Calculated properties

| Formula | Space group | Case | Functional | Result |
|---|---|---|---|---|
| CuHgF5 | P-1 | In substituting for Hg, 1 in 4 | MN15 | M_tot per cell 1 μB; largest atomic spin magnetic moment 1.129 μB |
| triclinic W₂Gd₂O₉ | #2 | - | r²SCAN | hole effective mass mh* at 16° from [010] 2.5 m₀; effective mass of holes at 16° to the bc-plane normal 8.4 m₀ |
| cubic antiperovskite AuCa₃N | - | - | r²SCAN | absorption cross section per particle volume (C_abs/V) for a small sphere immersed in water, 400 to 700 nm 19 μm²/μm³; absorption cross section per particle volume (C_abs/V) for a small sphere immersed in water, 700 to 1350 nm 25 μm²/μm³ |
| Hf2ZrCu4Si4 | Immm | - | r²SCAN | density of states at the Fermi energy including spin-orbit interaction 0.40 per eV per atom; spin-orbit-corrected cohesive energy E_coh 5.28 eV per atom |
| tetragonal ThOS | #129 | - | r²SCAN + spin-orbit coupling | thermopower S (undoped, T = 900 K) -197 μV K⁻¹ |
| orthorhombic Ga₃AlN₄ | #38 | - | RPA@r²SCAN | E_form -0.82 eV per atom |
| orthorhombic RuTe₂ | - | - | r²SCAN shifted to the HSE06 gap | zero-frequency electronic refractive index 3.97; ε_inf 15.7; n(589 nm) 4.78; zero-frequency electronic birefringence Δn(0) 0.382; birefringence Δn at 589 nm 0.669; direct-transition absorption onset at α = 1 × 10⁴ cm⁻¹ 1.73 eV |
| orthorhombic PdS₂ | #61 | point defect N(S) | r²SCAN+rVV10 with HSE06 band edges | number of unpaired spins in charge state 0 1; number of unpaired spins in charge state -1 0.00 |
| tetragonal Ga₂AsP(100) [zincblende (110)] deposited on rhombohedral Bi₂Te₃(0001) | - | - | r²SCAN+rVV10 | ideal work of separation 0.30 J m⁻²; shortest distance across the interface 3.12 Å |
| cubic perovskite ZnAgF₃ | - | CB electrons | HSE06 + spin-orbit coupling | thermopower S with 1e+18 carriers/cm³ at 600 K -482 μV K⁻¹; thermopower S with 1e+19 carriers/cm³ at 600 K -287 μV K⁻¹; thermopower S with 1e+20 carriers/cm³ at 600 K -115 μV K⁻¹ |
| monoclinic Ti₁₂Zr₄Ba₁₅GeO₄₈ | #8 | - | HSE | E_form -3.21 eV per atom |
| RbBSe3 | P21/c | P on Se's site, site 4e at 0.44 0.68 0.68 | HSE | (+1/0) CTL above the VBM 0.68 eV; (+1/0) CTL below the CBM 1.82 eV; (0/-1) CTL above the VBM 0.94 eV; (0/-1) CTL below the CBM 1.56 eV |
| orthorhombic InTe₃ | #63 | - | r²SCAN+rVV10 | Im ε_inter at ħω = 0.5 eV 69; Im ε_inter at ħω = 0.75 eV 26; Im ε_inter at ħω = 1 eV 20; Im ε_inter at ħω = 1.25 eV 21; Im ε_inter at ħω = 1.5 eV 23; Im ε_inter at ħω = 2 eV 21 |
| (110)-oriented cubic GaCoRuGe surface | #216 | 10.4 Å film | AM05 | average DOS within approximately ±0.2 eV of the Fermi level 0.517 states/eV per atom |
| C5H3NO3S | Pna21 | - | r²SCAN+rVV10 | first-neighbor distance r(C–H) 1.08 Å; first-neighbor distance r(C–O) 1.22 Å; first-neighbor distance r(O–N) 1.23 Å; dNN(C–C) 1.38 Å; first-neighbor distance r(C–S) 1.71 Å |
| monoclinic Cu₂Pd₂Mg | #12 | - | r²SCAN | shear modulus of elasticity 41.7 GPa; E-modulus 113 GPa; Poisson's coefficient ν 0.36; ρ_calc 8.69 g/cm3; bulk modulus under hydrostatic loading 134 GPa; elastic anisotropy index Aᵁ 2.2 |